First-principles data

- TaV3Nb2Ru2 [Fmmm]: r2SCAN average nearest-neighbor distance around V (CN = 8) 2.689 angstrom